Computed values

Crystal & Symmetry & System & Functional & Result \\
\hline
Fe4Rh & R-3m & - & r2SCAN meta-GGA & interband part of Im ε(ω) at a photon energy of 0.5 eV 45; interband part of Im ε(ω) at a photon energy of 0.75 eV 38; interband part of Im ε(ω) at a photon energy of 1 eV 35; interband part of Im ε(ω) at a photon energy of 1.25 eV 28; interband part of Im ε(ω) at a photon energy of 1.5 eV 27; interband part of Im ε(ω) at a photon energy of 2 eV 21 \\
Pd6SnTeS & I4mm & - & r2SCAN meta-GGA & (ρλ)_max (worst transport axis) 39.9 ×10⁻¹⁶ Ω m² \\
Ba2LaRh4Sb3 & P-4m2 & - & r2SCAN meta-GGA & DOS at E_F with SOC 0.56 per eV per atom \\
HgGa4As4Se & R3m & +2.4% uniaxial strain parallel to [1-100] & r2SCAN meta-GGA & volume 24 Å^3/atom \\
PbB2O4 & Pccn & - & HSE06 hybrid DFT & calculated smallest direct band-gap energy E_g,dir 5.06 eV; calculated energy gap including spin-orbit interaction 4.40 eV \\
Sr2Cu & I4/mmm & - & PET-OMAD-S (machine-learned potential) & G_H 12.07 GPa; modulus of elasticity (Hill average) 30.29 GPa; C11 48.57 GPa; C12 8.95 GPa; C13 8.66 GPa; C33 37.26 GPa \\
RbNiO6I & P312 & under an applied pressure of 1.5 GPa & revTPSS & calculated bandgap 1.5 eV \\
Li2SrGeS4 & I-42m & substitutional Co impurity at the Li site & DD-RSH-CAM & (+1/0) CTL above the VBM 3.66 eV; (+1/0) CTL below the CBM 0.47 eV; (0/-2) CTL above the VBM 4.11 eV; (0/-2) CTL below the CBM 0.02 eV \\